Simulation summary

L12 CrNi3 was studied in DFT (r2SCAN), where its magnetisation equals 0.59 T and its spin polarisation at Fermi level equals 90 %.
monoclinic TlNpS2F [P21/m] was studied in r2SCAN+rVV10, where its magnetisation equals 0.27 T.
triclinic RbMnSeCl6 [P1] was studied in r2SCAN+U+rVV10, where its magnetisation equals 0.18 T.
monoclinic Ni7Pd5 [C2/m] was studied in DFT (r2SCAN), where its magnetisation equals 0.57 T and its spin polarisation at Fermi level equals -72 %.
triclinic RbTl2TiI6 [P1] was studied in r2SCAN+U+rVV10, where its magnetisation equals 0.027 T.
Within r2SCAN+U, trigonal RbSrUCl6 [P-31c] is found to have a magnetisation of 0.11 T.
aragonite-type europium(II) carbonate was studied in DFT (r2SCAN), where its magnetisation equals 1.27 T.
Within DFT (r2SCAN), tetragonal MnNi4Pt4 [I4/mmm] is found to have a magnetisation of 0.81 T and a spin polarisation at Fermi level of -47 %.
Within r2SCAN+rVV10, hexagonal La6AlTe2 [P-62m] is found to have a magnetisation of 0.057 T and a spin polarisation at Fermi level of -6 %.
Within r2SCAN+U+rVV10, NiF4 [C2/m] is found to have a magnetisation of 0.38 T.
Within r2SCAN+rVV10, triclinic C20H20Cl2CoN4O10 [P-1] is found to have a magnetisation of 0.062 T.
monoclinic Tl2PuBr2Cl4 [C2/m] was studied in r2SCAN+rVV10, where its magnetisation equals 0.17 T.
Within r2SCAN+rVV10, orthorhombic BaAg2CrSe4 [I222] is found to have a magnetisation of 0.12 T and a spin polarisation at Fermi level of 81 %.
orthorhombic ScFeIn2 [Cmcm] was studied in DFT (r2SCAN), where its magnetisation equals 0.32 T and its spin polarisation at Fermi level equals -33 %.
monoclinic Sc8Cu2In [C2/m] was studied in DFT (r2SCAN), where its magnetisation equals 0.054 T and its spin polarisation at Fermi level equals 4 %.
Within r2SCAN+rVV10, tetragonal Cs2PuBr4 [I4/mmm] is found to have a magnetisation of 0.23 T and a spin polarisation at Fermi level of 100 %.
NiPd12Cu3 [P4/mmm] was studied in DFT (r2SCAN), where its magnetisation equals 0.16 T.
orthorhombic Y5In2Te2 [Cmce] was studied in r2SCAN+rVV10, where its magnetisation equals 0.14 T and its spin polarisation at Fermi level equals 92 %.
Within r2SCAN+U+rVV10, trigonal NaPuVBr6 [P-31c] is found to have a magnetisation of 0.34 T.
Within r2SCAN+U, monoclinic Cs2U3(HPO3)4(PO4)2 [C2/m] is found to have a magnetisation of 0.13 T.
Within DFT (r2SCAN), orthorhombic Ni6RuGa [Fmmm] is found to have a magnetisation of 0.59 T and a spin polarisation at Fermi level of -48 %.
Within r2SCAN+rVV10, tetragonal Li4Ba2TlBi3 [P-4m2] is found to have a magnetisation of 0.029 T and a spin polarisation at Fermi level of 5 %.
orthorhombic Zr6Fe2Pd [Immm] was studied in DFT (r2SCAN), where its magnetisation equals 0.044 T and its spin polarisation at Fermi level equals -9 %.
orthorhombic Co2Ni5Pt [Pbam] was studied in DFT (r2SCAN), where its magnetisation equals 1.03 T and its spin polarisation at Fermi level equals -71 %.
cubic CrZn7 [Fm-3m] was studied in DFT (r2SCAN), where its magnetisation equals 0.00 T and its size of the spin polarisation at Fermi level equals 0.00 %.
triclinic Al19CrO30 [P1] was studied in r2SCAN+U, where its magnetisation equals 0.082 T.
Within r2SCAN+U+rVV10, cubic Cs2NaVCl6 [Fm-3m] is found to have a magnetisation of 0.086 T.
Within r2SCAN+U, Sr6CrRu2O12 [C2/m] is found to have a magnetisation of 0.082 T and a spin polarisation at Fermi level of -100 %.
Within DFT (r2SCAN), monoclinic CsCd(CO3)2 [C2/c] is found to have a magnetisation of 0.076 T and a spin polarisation at Fermi level of -100 %.
rhombohedral CaY2Ni9 [R3m] was studied in DFT (r2SCAN), where its magnetisation equals 0.15 T and its spin polarisation at Fermi level equals -30 %.
In the lab, Co2MnSn (Fm-3m) shows a saturation magnetisation of 0.993 T (298 K, effective magnetisation, includes small anisotropy contribution; 100 nm film, ferromagnetic resonance). Within DFT (r2SCAN), full-Heusler Co2MnSn is found to have a magnetisation of 1.15 T and a spin polarisation at Fermi level of 29 %.
tetragonal Y5Pt2In [I4/mcm] was studied in DFT (r2SCAN), where its magnetisation equals 0.032 T and its spin polarisation at Fermi level equals -2 %.